Calculated properties

Calculations on La6Al2SiSe14 (space group P3, trigonal) with r2SCAN+rVV10 yield a theoretical band gap of 2.0 eV. Calculations on Fe3PtPdNi7 (space group Pmmm, orthorhombic) (+3.6% shear strain between [010] and [001]) with EAM (force field) yield an energy relative to the unstrained cell of 4.964 meV/atom and a shear stress of 3.796 GPa. With r²SCAN, we obtain for BaMgAg2Zn2 (space group P-3m1) a mean Bader basin volume (Ba) of 30.2 Å³, a mean Bader basin volume (Mg) of 7.0 Å³, a mean Bader basin volume (Ag) of 28.6 Å³ and a mean Bader basin volume (Zn) of 22.5 Å³. With r²SCAN, we obtain for MnNbVSe4 (space group Cm, monoclinic) a shear modulus of 37.3 GPa, a Young's modulus of 92.8 GPa, a Poisson ratio of 0.24, a density of 5.98 g/cm³, a hydrostatic bulk modulus of 60.6 GPa and a universal anisotropy index of 0.29. Calculations on K2NiF4-type Ca2SiO4 with AFQMC yield a cohesive energy of 5.947 eV/atom. Calculations on GeVO(PO4) (space group P-1, triclinic) with HSE yield a sizes of the largest moments within atomic spheres (V) of 1.54 μB. With HLE17, we obtain for CsAuZnSe2 (space group Cmme, orthorhombic) a mean electron effective mass of 0.38 m_e. Calculations on BiInF6 (space group P-3, trigonal) with WC (remark: doubtful: it includes the strain energy of another functional's geometry) yield a formation energy of -2.5 eV/atom.